Calculated properties

In8NAs4Sb3 (P3m1); PBEsol; volume of the conventional unit cell 461.0 Å³; number of formula units Z 1; volume per atom 28.82 Å³
HfTa2Si3C6 (P3m1, No. 156); optB86b-vdW; unit cell volume 150.9 Å³; number of formula units Z 1
hcp Rh (P63/mmc); LDA; unit cell volume (2 atoms) 26.73 Å³
TiV4Nb (F-43m); HSEsol; conventional cell volume (24 atoms) 342.1 Å³